First-principles data

[r²SCAN] CrHg2O5 [P-1, No. 2], Va_O^{0}, O-rich: E_f = 1.00 eV
[rVV10] AsSbSe3 [Pnma], neutral As vacancy, 40-atom cell, from the pure elements: E_f = 1.93 eV
[MACE-MPA-0 (machine-learned potential)] In3Ga2P2As3 [R3m], neutral P-on-Ga antisite (next to 4 As), 30-atom cell, from the pure elements: E_f = 2.01 eV
[DFT-LDA] NbS2Cl2 [C2/m], neutral Nb vacancy, 30-atom cell, from the pure elements (remark: doubtful: it includes the strain energy of another functional's geometry): E_f = 5.72 eV
[GGA-PBEsol] RuMoSr2Ba2O8 [Amm2, No. 38], Va_Ba^{0} (site 1 of 2), 28-atom supercell, referenced to the pure elements (remark: doubtful: it includes the strain energy of another functional's geometry): E_f = 5.59 eV
[r²SCAN] RuGe [Pm-3m, No. 221], Ru_Ge^{0}, 32-atom cell, Ru-rich growth conditions (remark: doubtful): E_f = 1.52 eV
[r²SCAN] MoW3Si8 [C2/m, No. 12], H_i^{0}, 36-atom supercell, referenced to the pure elements: E_f = 1.55 eV
[rev-vdW-DF2] trigonal Se [P3121], neutral Li interstitial, under +3% of biaxial strain in the (0001) plane, 27-atom cell, from the pure elements (remark: doubtful): E_f = -0.78 eV
[GGA-PBE] CdO (cadmium oxide) [Imm2, No. 44], Va_O^{0}, 32-atom supercell at -1% equibiaxial strain parallel to (110), O-rich growth conditions (remark: doubtful: it includes the strain energy of another functional's geometry): E_f = 2.09 eV
[PET-OMat-S+D3(BJ) (machine-learned potential)] Al3NO3 [R-3m], neutral N vacancy, 56-atom cell, from the pure elements: E_f = 4.60 eV
[GGA-PBEsol] Ta2O5 [Cmmm], neutral O vacancy (site 1 of 3), under -1% of biaxial strain in the (001) plane, 28-atom cell, Ta-rich: E_f = 1.75 eV
[GGA-PBEsol] A15 CoV3, Va_Co^{0}, 32-atom cell, Co-rich growth conditions: E_f = 3.93 eV
[optB88-vdW] α-tungsten diphosphide, Va_W^{0}, 36-atom cell, P-rich growth conditions (remark: doubtful: it includes the strain energy of another functional's geometry): E_f = 1.22 eV
[r²SCAN] LiAlSe2 (lithium aluminum selenide) [Pna21, No. 33], Va_Al^{0}, Al-rich: E_f = 5.54 eV
[GGA-PBEsol] FeB-type HfSi [Pnma], neutral Si-on-Hf antisite, 32-atom cell, Si-rich: E_f = 2.16 eV
[GGA-PBEsol] InScN2 [R-3m, No. 166], H_i^{0}, -2% biaxial strain in the (0001) plane (cubic {111}), 28-atom supercell, referenced to the pure elements: E_f = 2.04 eV
[PET-OMat-S+D3(BJ) (machine-learned potential)] Cd2SeTe [P3m1], neutral Cd-on-Te antisite, under +1.5% of biaxial strain in the (0001) plane, 36-atom cell, from the pure elements: E_f = 2.85 eV
[PET-OMat-S (machine-learned potential)] Zr2As3P [Pm, No. 6], Va_As^{0} (site 4 of 6), 24-atom supercell, referenced to the pure elements: E_f = 2.11 eV
[DFT-LDA] CaF2-type cobalt disilicide, Co_Si^{0}, 24-atom cell, Si-rich growth conditions: E_f = 2.94 eV
[r²SCAN] ilmenite-type sodium bismuthate, Va_O^{0}, O-rich: E_f = 1.62 eV
[GGA-PBEsol] Si2GeSn [P-6m2, No. 187], Va_Sn^{0}, 32-atom supercell, referenced to the pure elements: E_f = 1.49 eV
[PET-OMAD-S (machine-learned potential)] Ti2CN [P-1, No. 2], Va_Ti^{0} (next to 3 C and 3 N), 32-atom supercell, referenced to the pure elements: E_f = 6.15 eV
[rev-vdW-DF2] SnGe3Se4 [Pm, No. 6], Va_Se^{0} (site 4 of 4), 32-atom supercell, referenced to the pure elements: E_f = 2.23 eV
[GGA-PBE] delta′-dititanium nitride [I41/amd, No. 141], Va_N^{0}, 30-atom cell, Ti-rich growth conditions (remark: doubtful: it includes the strain energy of another functional's geometry): E_f = 0.41 eV
[GGA-PBE] KCsBr2 [R-3m, No. 166], Va_K^{0}, 28-atom supercell, referenced to the pure elements: E_f = 4.65 eV
[GGA-PBEsol] Na3SbO3 [I-43m, No. 217], Va_Na^{0}, 28-atom supercell, referenced to the pure elements: E_f = 3.21 eV
[PET-OMAD-S (machine-learned potential)] MoWO2S2 [P-6m2, No. 187], Va_W^{0}, 24-atom supercell, referenced to the pure elements (remark: doubtful: it includes the strain energy of another functional's geometry): E_f = 5.70 eV
[r²SCAN] NiCoSi2 [Pmn21, No. 31], Si_Co^{0}, -1.5% biaxial epitaxial strain on (100) (ordered-phase indexing), 32-atom simulation cell, elemental phases as reference (remark: doubtful: it includes the strain energy of another functional's geometry): E_f = 2.29 eV
[PET-OMat-S (machine-learned potential)] CoFe4 [I4/m, No. 87], Fe_Co^{0}, 25-atom cell, Co-rich growth conditions: E_f = 0.17 eV
[r²SCAN+rVV10] WMoC [P21212], neutral W vacancy, 24-atom cell, from the pure elements: E_f = 2.29 eV
[DFT-LDA] Co20Ti3B6 [Fm-3m, No. 225], Co_i^{0}, 29-atom supercell, referenced to the pure elements (remark: doubtful: it includes the strain energy of another functional's geometry): E_f = 1.31 eV
[GGA-PBEsol] SiGe [P3m1, No. 156], Cu_i^{0}, 32-atom cell, Ge-rich growth conditions (remark: doubtful: it includes the strain energy of another functional's geometry): E_f = 1.24 eV